Simulation summary

- Rh4AuAl5 [P4/mmm, tetragonal]: r2SCAN meta-GGA ⟨q_Bader⟩(Rh) -2.15 e, ⟨q_Bader⟩(Au) -1.59 e, ⟨q_Bader⟩(Al) 2.04 e
- HfPd7Ga2 [I4/mmm, tetragonal]: r2SCAN meta-GGA ⟨q_Bader⟩(Hf) 1.86 e, ⟨q_Bader⟩(Pd) -0.44 e, ⟨q_Bader⟩(Ga) 0.62 e
- CaSc2MoO6 [P1, triclinic]: r²SCAN+U ⟨q_Bader⟩(Ca) 1.58 e, ⟨q_Bader⟩(Sc) 2.09 e, ⟨q_Bader⟩(Mo) 2.32 e, ⟨q_Bader⟩(O) -1.35 e
- FeCuAl2 [P4/mmm, tetragonal]: r2SCAN meta-GGA ⟨q_Bader⟩(Fe) -2.14 e, ⟨q_Bader⟩(Cu) -1.26 e, ⟨q_Bader⟩(Al) 1.70 e
- CoCN2 [P6_3/mmc, hexagonal]: r2SCAN meta-GGA ⟨q_Bader⟩(Co) 1.32 e, ⟨q_Bader⟩(C) 1.76 e, ⟨q_Bader⟩(N) -1.54 e
- Y2PtCuAl4 [Amm2, orthorhombic]: r2SCAN meta-GGA ⟨q_Bader⟩(Y) 1.60 e, ⟨q_Bader⟩(Pt) -4.06 e, ⟨q_Bader⟩(Cu) -2.36 e, ⟨q_Bader⟩(Al) 0.80 e
- AgCuRuO4 [Imma, orthorhombic]: r²SCAN+U ⟨q_Bader⟩(Ag) 0.78 e, ⟨q_Bader⟩(Cu) 1.17 e, ⟨q_Bader⟩(Ru) 2.05 e, ⟨q_Bader⟩(O) -1.00 e
- CaPd3Pt2 [P6/mmm]: r2SCAN meta-GGA ⟨q_Bader⟩(Ca) 1.49 e, ⟨q_Bader⟩(Pd) -0.15 e, ⟨q_Bader⟩(Pt) -0.52 e
- HfRh2Cu [Fm-3m, cubic]: r2SCAN meta-GGA ⟨q_Bader⟩(Hf) 1.74 e, ⟨q_Bader⟩(Rh) -0.88 e, ⟨q_Bader⟩(Cu) 0.02 e
- AuSnSbTe3 [P2_1/m, monoclinic]: r²SCAN+rVV10 ⟨q_Bader⟩(Au) -0.29 e, ⟨q_Bader⟩(Sn) 0.73 e, ⟨q_Bader⟩(Sb) 0.63 e, ⟨q_Bader⟩(Te) -0.36 e
- AgSb3 [R-3m, rhombohedral]: r²SCAN+rVV10 ⟨q_Bader⟩(Ag) -0.13 e, ⟨q_Bader⟩(Sb) 0.04 e
- Ba2CaFeO6 [Fm-3m, cubic]: r²SCAN+U ⟨q_Bader⟩(Ba) 1.59 e, ⟨q_Bader⟩(Ca) 1.55 e, ⟨q_Bader⟩(Fe) 2.02 e, ⟨q_Bader⟩(O) -1.12 e
- Na2LaCeSe4 [P2/m, monoclinic]: r²SCAN+rVV10 ⟨q_Bader⟩(Na) 0.86 e, ⟨q_Bader⟩(La) 1.84 e, ⟨q_Bader⟩(Ce) 1.81 e, ⟨q_Bader⟩(Se) -1.34 e
- Fr(O2)4 [Immm, orthorhombic]: r2SCAN meta-GGA ⟨q_Bader⟩(Fr) 0.97 e, ⟨q_Bader⟩(O) -0.12 e
- C8H12CuN6O6S2 [P2_1/c, monoclinic]: r²SCAN+rVV10 ⟨q_Bader⟩(Cu) 1.17 e, ⟨q_Bader⟩(C) 0.24 e, ⟨q_Bader⟩(O) -0.55 e, ⟨q_Bader⟩(N) -0.23 e, ⟨q_Bader⟩(H) 0.07 e, ⟨q_Bader⟩(S) 0.36 e
- Na4SrSb2 [R-3m, rhombohedral]: r²SCAN+rVV10 ⟨q_Bader⟩(Na) 0.77 e, ⟨q_Bader⟩(Sr) 1.38 e, ⟨q_Bader⟩(Sb) -2.24 e